compound & space group & theory & unit cell volume (Z = 2) [Å³] \\
\hline
AgCuCoF$_{6}$ (silver copper cobalt fluoride) & P4$_{2}$nm & PBE+U & 233.5 \\